Simulation summary

1. ZnSi₃C₂N₂ [Pmn2₁, #31]: r²SCANh calculated electronic band gap 2.76 eV
2. Ba₂LaS₃ [P-3m1, #164], on the lattice of Ca2LaS3: DFT-PBEsol calculated electronic band gap 0.00 eV